Calculated properties

Compound  Functional  Remark  Result
amorphous Si52Sr35Al13 oxide  r²SCAN+rVV10  a learned potential made the glass; this method failed its lab check; its conductivities tend to be low  AF thermal conductivity at 100 K 0.368 W m-1 K-1; AF thermal conductivity at 150 K 0.474 W m-1 K-1; AF thermal conductivity at 200 K 0.545 W m-1 K-1; AF thermal conductivity at 250 K 0.596 W m-1 K-1; AF thermal conductivity at 400 K 0.688 W m-1 K-1; AF thermal conductivity at 500 K 0.722 W m-1 K-1
amorphous Ta57Ti43 oxide  r²SCAN+rVV10  a learned potential made the glass; this method failed its lab check; its conductivities tend to be low  AF thermal conductivity at 600 K 0.957 W m-1 K-1